{"compound": "Y2Pd3", "space_group": "Immm", "method": "DFT-r2SCAN", "energy above the convex hull [meV/atom]": 49, "cohesive energy per atom [eV per atom]": 4.99, "N(EF) [per eV per atom]": 0.53, "Sommerfeld parameter γ from the bare DOS at EF [mJ/(mol K²)]": 6.25, "theoretical density [g/cm3]": 8.01}
{"compound": "In2Ag9Mg", "space_group": "P4/mmm", "method": "DFT-r2SCAN", "energy above the convex hull [meV/atom]": 7, "cohesive energy per atom [eV per atom]": 2.77, "N(EF) [per eV per atom]": 0.26, "Sommerfeld parameter γ from the bare DOS at EF [mJ/(mol K²)]": 7.3, "theoretical density [g/cm3]": 9.39}